Simulation summary

Na4O8Pt3Ti (space group C2/m), chlorine-on-oxygen substitution, site 8j at 0.04 0.26 0.32, in the growth that favours it most | r2SCAN with HSE06 band edges | energy of defect formation with the Fermi level at the gap centre 2.69 eV
BaCuSn3 (space group I4mm) | rev-vdW-DF2 | calculated band gap 0.00 eV
Ba2HoCu3O6 (space group P4/mmm) | r2SCAN meta-GGA | Néel temperature excluding 4f moments 218 K | mean-field transition temperature TMF without 4f moments 376 K | Curie–Weiss temperature excluding 4f moments -330 K | magnon bandwidth 451 meV | spin-wave velocity vsw (maximum) 140 km/s | spin-wave velocity along the slowest direction 7.4 km/s
Fe3TaV2 (space group P4/mmm) | r2SCAN meta-GGA | single-crystal elastic constant C11 248 GPa | single-crystal elastic constant C12 82.8 GPa | single-crystal elastic constant C13 81.4 GPa | single-crystal elastic constant C33 265 GPa | single-crystal elastic constant C44 88.8 GPa | single-crystal elastic constant C66 79.4 GPa